Computed values

With WC, we obtain for Pb3Se2SnTe2 (No. 8) (remark: doubtful: it includes the strain energy of another functional's geometry) a formation enthalpy of -0.4 eV atom⁻¹.

With r²SCAN, we obtain for ordered Mg0.5Zn0.5B12C2 (No. 44) a formation enthalpy of -0.1 eV atom⁻¹.